Ca3Pd2 (space group R-3) | r²SCAN | absorption cross section per unit volume of a small sphere in water from 400 to 700 nm: 35 μm²/μm³ | absorption cross section per unit volume of a small sphere in water from 700 to 1350 nm: 6.3 μm²/μm³
Y3Ag5Zn6 (space group No. 71) | r²SCAN | absorption cross section per unit volume of a small sphere in water from 400 to 700 nm: 25 μm²/μm³ | absorption cross section per unit volume of a small sphere in water from 700 to 1350 nm: 3.6 μm²/μm³
ThAg5 (space group No. 216) | r²SCAN | absorption cross section per unit volume of a small sphere in water from 400 to 700 nm: 22 μm²/μm³ | absorption cross section per unit volume of a small sphere in water from 700 to 1350 nm: 4.2 μm²/μm³
InRh4S8 (space group No. 216) | r²SCAN | absorption cross section per unit volume of a small sphere in water from 400 to 700 nm: 10 μm²/μm³ | absorption cross section per unit volume of a small sphere in water from 700 to 1350 nm: 2.4 μm²/μm³
Y2Pt2In (space group No. 65) | r²SCAN | absorption cross section per unit volume of a small sphere in water from 400 to 700 nm: 19 μm²/μm³ | absorption cross section per unit volume of a small sphere in water from 700 to 1350 nm: 6.5 μm²/μm³
MgAu2Al3 (space group No. 26) | r²SCAN | absorption cross section per unit volume of a small sphere in water from 400 to 700 nm: 12 μm²/μm³ | absorption cross section per unit volume of a small sphere in water from 700 to 1350 nm: 4.0 μm²/μm³
PbSn3Se4 (space group No. 65) | r²SCAN+rVV10 | absorption cross section per unit volume of a small sphere in water from 400 to 700 nm: 7.8 μm²/μm³ | absorption cross section per unit volume of a small sphere in water from 700 to 1350 nm: 1.9 μm²/μm³
SrYNi2Ge4 (space group Amm2) | r²SCAN | absorption cross section per unit volume of a small sphere in water from 400 to 700 nm: 17 μm²/μm³ | absorption cross section per unit volume of a small sphere in water from 700 to 1350 nm: 8.8 μm²/μm³
CaLa2Cu2 (space group No. 127) | r²SCAN | absorption cross section per unit volume of a small sphere in water from 400 to 700 nm: 30 μm²/μm³ | absorption cross section per unit volume of a small sphere in water from 700 to 1350 nm: 5.5 μm²/μm³
rhombohedral CaC6 | r²SCAN | absorption cross section per unit volume of a small sphere in water from 400 to 700 nm: 68 μm²/μm³ | absorption cross section per unit volume of a small sphere in water from 700 to 1350 nm: 7.5 μm²/μm³
Ta3Nb4Pd (space group No. 47) | r²SCAN | absorption cross section per unit volume of a small sphere in water from 400 to 700 nm: 14 μm²/μm³ | absorption cross section per unit volume of a small sphere in water from 700 to 1350 nm: 3.4 μm²/μm³
Y2ScRh5Si2 (space group No. 127) | r²SCAN | absorption cross section per unit volume of a small sphere in water from 400 to 700 nm: 19 μm²/μm³ | absorption cross section per unit volume of a small sphere in water from 700 to 1350 nm: 5.6 μm²/μm³
YAgAuSi2 (space group No. 119) | r²SCAN | absorption cross section per unit volume of a small sphere in water from 400 to 700 nm: 15 μm²/μm³ | absorption cross section per unit volume of a small sphere in water from 700 to 1350 nm: 6.4 μm²/μm³
Hf5PdSn3 (space group No. 193) | r²SCAN | absorption cross section per unit volume of a small sphere in water from 400 to 700 nm: 15 μm²/μm³ | absorption cross section per unit volume of a small sphere in water from 700 to 1350 nm: 5.8 μm²/μm³
ScVMn4 (space group No. 160) | r²SCAN | absorption cross section per unit volume of a small sphere in water from 400 to 700 nm: 14 μm²/μm³ | absorption cross section per unit volume of a small sphere in water from 700 to 1350 nm: 4.1 μm²/μm³
ScZn11Al (space group No. 12) | r²SCAN | absorption cross section per unit volume of a small sphere in water from 400 to 700 nm: 7.2 μm²/μm³ | absorption cross section per unit volume of a small sphere in water from 700 to 1350 nm: 3.3 μm²/μm³
MgV4AlC2 (space group No. 187) | r²SCAN | absorption cross section per unit volume of a small sphere in water from 400 to 700 nm: 14 μm²/μm³ | absorption cross section per unit volume of a small sphere in water from 700 to 1350 nm: 6.0 μm²/μm³
Y6ZnS5 (space group No. 12) | r²SCAN | absorption cross section per unit volume of a small sphere in water from 400 to 700 nm: 35 μm²/μm³ | absorption cross section per unit volume of a small sphere in water from 700 to 1350 nm: 7.9 μm²/μm³
Hf2AuC (space group No. 166) | r²SCAN | absorption cross section per unit volume of a small sphere in water from 400 to 700 nm: 21 μm²/μm³ | absorption cross section per unit volume of a small sphere in water from 700 to 1350 nm: 4.7 μm²/μm³
Ba3Rh4Zn2 (space group No. 12) | r²SCAN | absorption cross section per unit volume of a small sphere in water from 400 to 700 nm: 16 μm²/μm³ | absorption cross section per unit volume of a small sphere in water from 700 to 1350 nm: 4.3 μm²/μm³
Sc3Pt2CuIn3 (space group P-62m) | r²SCAN | absorption cross section per unit volume of a small sphere in water from 400 to 700 nm: 16 μm²/μm³ | absorption cross section per unit volume of a small sphere in water from 700 to 1350 nm: 3.7 μm²/μm³
HfRe2 (space group P63/mmc) | r²SCAN | absorption cross section per unit volume of a small sphere in water from 400 to 700 nm: 11 μm²/μm³ | absorption cross section per unit volume of a small sphere in water from 700 to 1350 nm: 3.4 μm²/μm³
Mg2Pd6H (space group No. 225) | r²SCAN | absorption cross section per unit volume of a small sphere in water from 400 to 700 nm: 17 μm²/μm³ | absorption cross section per unit volume of a small sphere in water from 700 to 1350 nm: 6.7 μm²/μm³
Ti7NbN8 (space group No. 225) | r²SCAN | absorption cross section per unit volume of a small sphere in water from 400 to 700 nm: 48 μm²/μm³ | absorption cross section per unit volume of a small sphere in water from 700 to 1350 nm: 1.2 μm²/μm³